Computed values

Crystal & Space group & Case & Functional & Remark & Result \\
\hline
Ce6WO12 & No. 148 & - & r2SCAN+U & - & absolute value of the spin moment μS at the Ce site (SOC included) 0.78 μB; absolute value of the spin moment μS at the W site (SOC included) 0.43 μB; net spin moment with SOC 5.87 μB per formula unit \\
LiMgOF & P4/nmm & - & DFT (r2SCAN) & - & mass per unit volume 3.14 g/cm3; decomposition energy ΔEd (compound minus competing phases) 28 meV/atom; cohesive energy Ec 4.80 eV per atom \\
Ba3As14(010)/tin dioxide (110) interface & - & - & r2SCAN+rVV10 with HSE06 band edges & - & valence band offset Ev(Ba3As14) − Ev(SnO2) 2.33 eV; conduction band offset Ec(Ba3As14) − Ec(SnO2) 1.23 eV \\
CrSn2F11 & Iba2 & - & hybrid DFT (HSE06) & - & max. abs. magnetic moment per Cr atom (within atomic spheres) 2.43 μB \\
SbO(AsO4) & No. 19 & (001)-oriented surface, terminated by 2 O, with Sb beneath & DFT (r2SCAN) & - & theoretical Eg,surf 1.64 eV \\
SrMg11Ag & C2/m & - & DFT (r2SCAN) & - & Sr 4d contribution to N(EF) in states per eV per Sr atom 1.42; Ag 4d contribution to N(EF) in states per eV per Ag atom 0.031 \\
γ-uranium trioxide & No. 141 & (112)-oriented surface & DFT (r2SCAN) & may be polar & surface energy per unit area 0.7 J m-2 \\
Zr3Ru3Ge2Si & P-62m & (11-21) surface, ending in 2 Ge over 2 Zr & DFT (r2SCAN) & - & work function Φ 4.2 eV \\
PdAu2Al2 & No. 36 & - & DFT (r2SCAN) & - & electric field gradient (EFG) Vzz at palladium nuclei -1.27 ×10²¹ V/m²; quadrupole asymmetry parameter for palladium 0.55; magnitude of the Pd quadrupole coupling constant 20.3 MHz; highest pure quadrupole resonance frequency of palladium 5.77 MHz \\
apatite-type Ba5Os3O15Cl & - & 300 K & DFT (r2SCAN) & - & lattice thermal conductivity along the a axis within a single 100 nm grain 0.67 W/m·K; single-grain lattice thermal conductivity κl (b axis, 100 nm grain) 0.67 W/m·K; single-grain lattice thermal conductivity κl (c axis, 100 nm grain) 0.92 W/m·K \\
CaHf4Ir5 & No. 123 & - & DFT (r2SCAN) & - & mean atoms-in-molecules (AIM) charge on Ca 1.35 e; mean atoms-in-molecules (AIM) charge on Hf 1.80 e; mean atoms-in-molecules (AIM) charge on Ir -1.71 e \\
Cs2AgCdF6 & I4/mmm & - & DFT (r2SCAN) & - & net magnetization 0.0 μB/atom \\
Y3BiSe6 & P21/m & - & r2SCAN + SOC & - & spin splitting ΔEVB 0.00 meV; valence-band spin-splitting constant 0.00 eV Å; energy separation of the spin-split conduction bands 0.00 meV; conduction band spin splitting parameter αc 0.00 eV Å \\
Sr4SbPO & No. 107 & - & r2SCAN and r2SCAN+rVV10 & - & ordinary refractive index 2.612; nc 2.547 \\
RbI3O8 & No. 81 & - & r2SCAN+rVV10 & - & Bader volume averaged over Rb sites 23.8 Å3; Bader volume averaged over I sites 16.4 Å3; Bader volume averaged over O sites 16.2 Å3 \\
Ta2CSeTe & No. 156 & - & rev-vdW-DF2 & - & DOS near EF (about ±0.4 eV) 0.231 states/eV per atom \\
RbAgMnCl6 & No. 5 & - & r2SCAN+U+rVV10 & - & electron effective mass along [010] 7.2 m_e; electron mass in a direction 5° away from the perpendicular to the b–c plane 29 m_e \\
HfZrGa6 & P4/mmm & - & DFT (r2SCAN) & - & occupation n_5d per Hf atom 3.3; Hf 5d-band center vs. EF (occupied states) -3.25 eV; occupation n_4d per Zr atom 3.3; Zr 4d-band center vs. EF (occupied states) -3.01 eV; occupation n_4s per Ga atom 1.1; Ga 4s-band center vs. EF (occupied states) -6.87 eV \\
strontium molybdate (SrMoO4) & No. 14 & - & DFT (r2SCAN) & - & specific isochoric heat capacity cv at T = 298 K 0.463 kJ/(kg K) \\
RbK2Ag3P2 & R-3m & - & r2SCAN+rVV10 & - & conduction-band density-of-states effective mass 0.35 m_e; effective conduction band density of states (300 K) 5.3e+18 cm^-3; spacing of the two lowest CBs 0.80 eV; hole effective mass 0.71 m_e; m*_DOS,h 1.3 m_e; 300 K effective density of valence-band states NV 3.6e+19 cm^-3 \\
Mn2Te3 & No. 163 & (11-20)-oriented surface & DFT (r2SCAN) & - & surface energy per unit area 0.4 J m-2 \\
Fe5Zn2Si & No. 65 & - & DFT-PBEsol & not the ground state & mass per unit volume 8.003 g/cm3; avg. NN distance rNN 2.468 angstrom; unit-cell parameter a 4.953 angstrom; length of lattice vector b 14.81 angstrom; c 4.956 angstrom; mean distance between the zinc site and the 14 closest atoms 2.693 angstrom \\
Nb2MoO8 & No. 1 & O(i) & hybrid DFT (HSE06) & - & (+/0) defect level above the top of the valence band 2.02 eV; (+/0) defect level below the bottom of the conduction band 1.27 eV; (0/2-) defect level above the top of the valence band 2.30 eV; (0/2-) defect level below the bottom of the conduction band 1.00 eV \\
Co2CrSi & Fm-3m & - & DFT (r2SCAN) & - & L* 74; CIELAB a* (+ red, − green) 2; color parameter b* -7; C* value in CIELAB color space 7 \\